Calculated properties

At the r2SCAN+rVV10 level, Cu$_{2}$AsF in No. 4 shows an atomic volume of 14 A^3/atom. According to DFT-r2SCAN, Zr5Si6Se4 in P4/n has an atomic volume of 19 A^3/atom. At the DFT-r2SCAN level, BaSrLaBiO$_{6}$ in No. 2 shows an atomic volume of 17 A^3/atom. At the DFT-r2SCAN level, YTiF6 in Fm-3m (+0.5% biaxial strain in the (110) plane) (remark: doubtful: the run may have ended in a false, metastable or unconverged electronic or spin state) shows an atomic volume of 18 A^3/atom. According to DFT-PBEsol, AlSiP in No. 156 has an atomic volume of 20 A^3/atom. According to DFT-r2SCAN, TlCa$_{2}$TaO$_{6}$ in No. 146 has an atomic volume of 13 A^3/atom. At the PBE0 level, inverse spinel NiFe2O4 in Imma shows an atomic volume of 10 A^3/atom. According to DFT-r2SCAN, YHfAu$_{5}$ in No. 129 has an atomic volume of 19 A^3/atom. At the PET-MAD-S 1.6 (machine-learned potential) level, Zr$_{2}$PbP in No. 194 (under biaxial strain of -1.5% in the (10$\bar{1}$0) plane) shows an atomic volume of 22 A^3/atom. According to DFT-PBEsol, MoTaNbAl$_{9}$ in No. 42 has an atomic volume of 15 A^3/atom. At the DFT-PBEsol level, Ag2Sn in C2/c shows an atomic volume of 19 A^3/atom. According to MACE-MPA-0 (machine-learned potential), V$_{3}$NbMn$_{4}$ in No. 47 has an atomic volume of 13 A^3/atom.